Simulation summary

r2SCAN+rVV10 run on Bi2AgF12 (No. 2) finished: calculated layer band gap = 1.14 eV, calculated layer least direct gap = 1.17 eV, calculated layer band gap with spin-orbit coupling = 1.13 eV
r2SCAN+rVV10 run on GaAgSr3 (No. 63) finished: calculated layer band gap = 0.00 eV
r2SCAN+rVV10 run on Mo2VTe6 (No. 12) finished: calculated layer band gap = 0.00 eV
r2SCAN+rVV10 run on InSbSe3 (No. 36) finished: calculated layer band gap = 0.60 eV, calculated layer least direct gap = 1.24 eV, calculated layer band gap with spin-orbit coupling = 0.57 eV
HSE06 run on C10H14Cu2I2N4Se2 (No. 14) finished: calculated layer band gap = 3.28 eV
HSE06 run on CuAsSe2 (No. 8) finished: calculated layer band gap = 0.56 eV
HSE06 run on Bi2Sr5Te2S6 (No. 164) finished: calculated layer band gap = 2.13 eV
HSE06 run on USe2O7 (No. 2) finished: calculated layer band gap = 4.43 eV